Simulation summary

Q: What does PBEsol give for TiMnCu₂S₄ [Fmm2] (using the Cu₂MnZrS₄ cell parameters)?
A: The conduction-band effective mass is 0.76 mₑ.